DFT results

formula; symmetry; functional; result
SnGe; Fmmm; PBE; unit cell volume (16 atoms) 383.8 Å³
CaGaF5; #12; SevenNet-0 (machine-learned potential); "unit cell volume 208.4 Å³; number of atoms in the cell 14"
Mg2ScCd; #139; r2SCAN-L; "unit cell volume 344.4 Å³; number of atoms in the cell 16"
Sn2SiO6; #136; PBE; unit cell volume (Z = 2) 196.6 Å³
anatase-type stannic oxide; #141; BLYP; "unit cell volume 175.9 Å³; number of formula units Z 4"
AcTeF; #187; r2SCAN+rVV10; unit cell volume (Z = 1) 78.96 Å³
SbAgSn2Al2; #187; PBE; "unit cell volume 138.3 Å³; number of atoms in the cell 6"
Re2Cr; #164; PBE; "unit cell volume (Z = 1) 42.28 Å³; volume per atom 14.09 Å³"
TiNb2TaC3; #160; r2SCAN; unit cell volume (hexagonal axes, Z = 3) 256.9 Å³
Ta4NbVN6; #174; MACE-MPA-0 (machine-learned potential); unit cell volume (12 atoms) 131.3 Å³
Na4Mn3FeO8; #10; PBE+U; unit cell volume (16 atoms) 178.9 Å³
SnSi4C3Ge2; #44; r2SCAN+rVV10; unit cell volume (Z = 2) 319.6 Å³
AlAuF6; R-3; PBEsol; "unit cell volume (hexagonal axes) 298.2 Å³; number of formula units Z 3"
TiTaRu2; #123; MACE-MPA-0 (machine-learned potential); "unit cell volume (Z = 1) 60.61 Å³; volume per atom 15.15 Å³"
Sc6PAs5; C2/m; r2SCAN; unit cell volume (Z = 2) 487.2 Å³
L12 titanium trialuminide; -; r2SCAN; "unit cell volume (4 atoms) 61.92 Å³; volume per atom 15.48 Å³"
HfZrNi2Sn2; R3m; PBE; "unit cell volume (hexagonal axes) 345.9 Å³; number of formula units Z 3; volume per atom 19.22 Å³"
HfMoN2; #187; PBE; "unit cell volume 44.12 Å³; number of atoms in the cell 4"
Sr2Ir2Sn; #15; PET-OMAD-S (machine-learned potential); "unit cell volume 482.7 Å³; number of formula units Z 4; volume per atom 24.13 Å³"
NbCoB2; #62; r2SCAN; "unit cell volume 152.2 Å³; number of formula units Z 4"
AgCrTeO6; Cc; r2SCAN; "unit cell volume 431.3 Å³; number of formula units Z 4"
ScNbO4; P-4m2; PBE; "unit cell volume (6 atoms) 65.10 Å³; volume per atom 10.85 Å³"
MgPtZn; #74; PBEsol; "unit cell volume 191.0 Å³; number of formula units Z 4"
RbBrF2; #166; PBEsol; "unit cell volume (hexagonal axes) 323.8 Å³; number of formula units Z 3"